1. Na2AgTcF8 (space group Cmmm): r²SCAN E_hull 21 meV per atom, E_coh per atom 3.94 eV atom⁻¹, calculated density 3.92 g/cm³
2. Cs3NdHo2Se6 (space group C2/m): r2SCAN+rVV10 (remark: 4f levels left out) E_hull 6 meV per atom, calculated density 5.76 g/cm³
3. LiVRhGa (space group F-43m): r²SCAN E_hull 13 meV per atom, E_coh per atom 4.12 eV atom⁻¹, calculated density 7.37 g/cm³
4. KBiCd2F8 (space group Pmmm): r²SCAN E_hull 60 meV per atom, E_coh per atom 3.61 eV atom⁻¹, calculated density 5.91 g/cm³, formation energy per atom including spin-orbit coupling -2.533 eV atom⁻¹
5. Ba3TiMo2O9 (space group C2): r2SCAN+U E_hull 0.0 meV per atom, calculated density 6.60 g/cm³
6. Na2Ca2NpO6 (space group C2/m): r2SCAN+U E_hull 57 meV per atom, calculated density 4.65 g/cm³
7. HgZn2In2Cl6 (space group P-1): r2SCAN+rVV10 E_hull 40 meV per atom, E_coh per atom 2.68 eV atom⁻¹, calculated density 4.39 g/cm³, formation energy per atom including spin-orbit coupling -1.097 eV atom⁻¹
8. Rb3OsBr2F6 (space group P-3m1): r²SCAN E_hull 40 meV per atom, E_coh per atom 3.76 eV atom⁻¹, calculated density 4.14 g/cm³, formation energy per atom including spin-orbit coupling -2.233 eV atom⁻¹
9. TcHICl6 (space group P1): r2SCAN+rVV10 E_hull 35 meV per atom, E_coh per atom 2.77 eV atom⁻¹, calculated density 2.93 g/cm³, formation energy per atom including spin-orbit coupling -0.741 eV atom⁻¹
10. Na2ZnB6O11 (space group C2/c): r²SCAN E_hull 8 meV per atom, E_coh per atom 6.07 eV atom⁻¹, calculated density 2.79 g/cm³
11. mullite-type Bi2Ga2Al2O9: r²SCAN E_hull 0.0 meV per atom, E_coh per atom 5.12 eV atom⁻¹, calculated density 6.75 g/cm³, formation energy per atom including spin-orbit coupling -2.197 eV atom⁻¹
12. FeOBr (space group Pmmn): r2SCAN+U+rVV10 E_hull 16 meV per atom, calculated density 4.66 g/cm³
13. Na2PbAt4 (space group Cmmm): r2SCAN+rVV10 E_hull 4 meV per atom, calculated density 6.48 g/cm³, formation energy per atom including spin-orbit coupling -0.826 eV atom⁻¹
14. AuSbS2 (space group R-3m): r2SCAN+rVV10 E_hull 138 meV per atom, E_coh per atom 3.27 eV atom⁻¹, calculated density 6.07 g/cm³, formation energy per atom including spin-orbit coupling -0.064 eV atom⁻¹
15. Cs2U(PO4)2 (space group P-3m1): r2SCAN+U E_hull 0.0 meV per atom, calculated density 4.33 g/cm³
16. Fr2ZnTiS4 (space group Fddd): r2SCAN+rVV10 E_hull 0.0 meV per atom, calculated density 4.52 g/cm³, formation energy per atom including spin-orbit coupling -1.460 eV atom⁻¹